First-principles data

Ta4C3O (Pm-3m, #221) / DFT-LDA / N(E) within ~0.4 eV of E_F 0.398 states/eV per atom
V3In (P4/mmm, #123) / r2SCAN+rVV10 / N(E) within ~0.4 eV of E_F 0.733 states/eV per atom
Ti2C (P-3m1), neutral C vacancy, 27-atom cell / r2SCAN meta-GGA / N(E) within ~0.4 eV of E_F 0.846 states/eV per atom
Fe2Pd5 (C2/c, #15), uniaxial [010] strain of -2.4%, laterally clamped / DFT (PBEsol) / N(E) within ~0.4 eV of E_F 0.849 states/eV per atom / spin polarisation in the vicinity of the Fermi level -53.06 % / largest on-site spin moment 3.098 μB / σ (uniaxial, tension positive) -7.938 GPa
Ta2Ni4Al3Ge3 (I4/mmm, #139) / HSE06 hybrid DFT / N(E) within ~0.4 eV of E_F 0.198 states/eV per atom / energy relative to the composition-weighted average of TaNi2Al3 and TaNi2Ge3 in their P4/mmm forms -59.67 meV per atom
In6As5Sb (P-1, #2), S substituting for As (site 2 of 3), 1/10 substitution / MGGAC / N(E) within ~0.4 eV of E_F 0.350 states/eV per atom
GaB2 (P6/mmm) / r2SCAN meta-GGA / N(E) within ~0.4 eV of E_F 0.156 states/eV per atom
La2NiPtGe4 (C2/m, #12), superlattice, 2/2 stacking / HSE06 hybrid DFT / N(E) within ~0.4 eV of E_F 0.336 states/eV per atom
Sc3CoAl5 (Amm2, #38), Ir substituting for Co, 1/4 substitution / DFT-LDA / N(E) within ~0.4 eV of E_F 0.545 states/eV per atom
TaRuRh2 (P4/mmm, #123), neutral interstitial H atom, 32-atom simulation cell / TM / N(E) within ~0.4 eV of E_F 0.703 states/eV per atom
Sc4Sb3Se (Cmmm), Nb substituting for Sb (site 1 of 2), 1 in 12 / r2SCAN+SOC / N(E) within ~0.4 eV of E_F 0.372 states/eV per atom
SrNi2Sb2 (P4/nmm, #129) / DFT (PBEsol) / N(E) within ~0.4 eV of E_F 0.582 states/eV per atom
CaScSb (P4/nmm, #129) / OFR2 / N(E) within ~0.4 eV of E_F 0.912 states/eV per atom
Ni3Li (Pm-3m, #221) / DFT-LDA / N(E) within ~0.4 eV of E_F 1.403 states/eV per atom / spin polarisation in the vicinity of the Fermi level -16.89 % / largest on-site spin moment 0.258 μB
TaW4Mo (P-1, #2) / DFT (PBEsol) / N(E) within ~0.4 eV of E_F 0.408 states/eV per atom / highest Γ-point phonon frequency of the simulation cell 252.2 cm^-1
B11 TiAu (P4/nmm) / r2SCAN+rVV10 / N(E) within ~0.4 eV of E_F 0.522 states/eV per atom
Hf2Cr3Ir (P63/mmc), neutral Ir vacancy, 36-atom cell / HSE06 hybrid DFT / N(E) within ~0.4 eV of E_F 0.686 states/eV per atom
LaScZn4 (F-43m), neutral Zn vacancy, 24-atom cell / DFT (PBEsol) / N(E) within ~0.4 eV of E_F 0.737 states/eV per atom
Pd4Pt4Ag (I4/mmm, #139) / DFT (PBEsol) / N(E) within ~0.4 eV of E_F 1.438 states/eV per atom / Hill-averaged shear modulus G_H 72.25 GPa / polycrystalline Young's modulus (Hill) 196.1 GPa / elastic stiffness c11 324.9 GPa / elastic stiffness c12 155.4 GPa / elastic stiffness c13 201.2 GPa
WRhO4 (Cmmm, #65), at the lattice parameters of WCrO4 / r2SCAN meta-GGA / N(E) within ~0.4 eV of E_F 0.189 states/eV per atom / highest Γ-point phonon frequency of the simulation cell 828.9 cm^-1
Nb11Os (Immm), at 12 GPa / HISS / N(E) within ~0.4 eV of E_F 0.814 states/eV per atom
Co4NiAg3 (Cmmm, #65) / DFT (PBEsol) / N(E) within ~0.4 eV of E_F 1.277 states/eV per atom / spin polarisation in the vicinity of the Fermi level -75.01 % / largest on-site spin moment 1.713 μB / MCA energy (positive for easy-axis anisotropy) -0.056 meV per atom / uniaxial magnetocrystalline anisotropy constant K_u (positive for easy axis) -0.697 MJ/m³ / atomic orbital magnetic moment (most magnetic element) 0.110 μB
Cu4P6N12O (I-43m) / BEEF-vdW / N(E) within ~0.4 eV of E_F 0.505 states/eV per atom / spin polarisation in the vicinity of the Fermi level -41.83 % / largest on-site spin moment 0.501 μB
Ti3SiO (Cmcm), N substituting for O, 1 in 6 / r2SCAN+D3(BJ) / N(E) within ~0.4 eV of E_F 0.461 states/eV per atom